We ran r2SCAN+rVV10 with HSE06 band edges on Ag vacancy in Ag2SnSe2S [Cmc21] (in the growth that favours it most) and found that its formation energy with Fermi level at valence band top (charge 0) is 0.69 eV and its formation energy with Fermi level at valence band top (charge -1) is 0.88 eV.

We ran r2SCAN+rVV10 on Cu$_{2}$Ga$_{2}$HfZr [P-6m2] (P-6m2 order with 50% unlike pairs) and found that its volume is 16.0 Å³ per atom.

We ran DFT (r2SCAN) on Mg(IO3)2 [P21] and found that its energy of formation is -0.98 eV per atom.

When BCo$_{6}$Si$_{2}$ [P-62m] is calculated with DFT (r2SCAN), the elastic constant (C11) is 350 GPa, the elastic constant (C12) is 213 GPa, the elastic constant (C13) is 161 GPa, the elastic constant (C33) is 313 GPa and the elastic constant (C44) is 153 GPa.

We ran hybrid DFT (HSE06) on B$_{2}$Dy$_{5}$F$_{9}$O$_{6}$ [C2/c] (remark: 4f levels left out) and found that its theoretical band gap is 7.98 eV.

We ran DFT (r2SCAN) on NaCaMgAlS4 [Pc] and found that its electronic permittivity is 3.71, its lowest optical vibration at Γ is 74 cm⁻¹, its highest vibration at Γ, with the longitudinal shift is 495 cm⁻¹ and its mean frequency of the polar vibrations is 208 cm⁻¹.

When CFe$_{3}$ [P6$_{3}$22] is calculated with DFT (r2SCAN), the states at the Fermi level per eV per atom of its element (Fe 3d) is 0.64 and the states at the Fermi level per eV per atom of its element (C 2p) is 0.17.

We ran DFT (r2SCAN) on AlFe$_{2}$Si [P4/mmm] and found that its magnetisation is 0.11 T and its spin polarisation at Fermi level is -58 %.